Computed values

vdW-DF-C09 run on WTaSTe3 (P3m1) finished: conventional cell volume = 141.0 Å³, number of atoms in the cell = 6, volume per atom = 23.50 Å³